Simulation summary

r2SCAN+rVV10 with HSE06 band edges gives tungsten incorporated on the tantalum sublattice (W_Ta) in AgCu2TaSe4 (P-42m, #111) (in the growth that favours it most) a formation energy with Fermi level at valence band top (charge +1) of 0.21 eV, a formation energy with Fermi level at valence band top (charge 0) of 1.49 eV and a formation energy with Fermi level at valence band top (charge -1) of 3.60 eV.
r2SCAN+rVV10 with HSE06 band edges gives nitrogen incorporated on the selenium sublattice (N_Se) in Ag2BeSnSe4 (I-4, #82) (in the growth that favours it most) a formation energy with Fermi level at valence band top (charge 0) of 3.44 eV and a formation energy with Fermi level at valence band top (charge -1) of 3.50 eV.
r2SCAN+rVV10 with HSE06 band edges predicts that phosphorus incorporated on the sulfur sublattice (P_S) in Cs3AsS4 (Pnma, #62) (site 8d at 0.17 0.59 0.96, in the growth that favours it most) has a formation energy with Fermi level at valence band top (charge -1) of 4.77 eV.
r2SCAN+rVV10 with HSE06 band edges gives a native zinc interstitial (Zn_i) in Zn3BeTe4 (P-43m, #215) (in the growth that favours it most) (remark: further charges may be stable) a formation energy with Fermi level at valence band top (charge +2) of 0.50 eV, a formation energy with Fermi level at valence band top (charge +1) of 1.56 eV, a formation energy with Fermi level at valence band top (charge 0) of 2.90 eV, a formation energy with Fermi level at valence band top (charge -1) of 5.46 eV, a formation energy with Fermi level at valence band top (charge -2) of 7.93 eV and a formation energy with Fermi level at valence band top (charge -3) of 10.96 eV.
r2SCAN with HSE06 band edges predicts that Al on Sn's site in K2Sn(NH2)6 (R-3) (in equilibrium with the phases into which the crystal would decompose) has a formation energy with Fermi level at valence band top (charge +1) of 0.48 eV, a formation energy with Fermi level at valence band top (charge 0) of 1.85 eV and a formation energy with Fermi level at valence band top (charge -1) of 4.27 eV.
r2SCAN with HSE06 band edges gives fluorine incorporated on the oxygen sublattice (F_O) in MgSeO3 (Pnma, #62) (site 8d at 0.18 0.08 0.36, in the growth that favours it most) a formation energy with Fermi level at valence band top (charge +1) of -0.58 eV, a formation energy with Fermi level at valence band top (charge 0) of 1.83 eV and a formation energy with Fermi level at valence band top (charge -1) of 5.48 eV.
r2SCAN+rVV10 with HSE06 band edges gives Rh on W's site in 2H-WSe2 (P63/mmc) (in the growth that favours it most) a formation energy with Fermi level at valence band top (charge -3) of 6.58 eV.
r2SCAN with HSE06 band edges predicts that antimony incorporated on the tin sublattice (Sb_Sn) in TiSn9O20 (C2/m, #12) (site 4i at 0.4 0 0.9, in the growth that favours it most) has a formation energy with Fermi level at valence band top (charge +1) of -3.01 eV.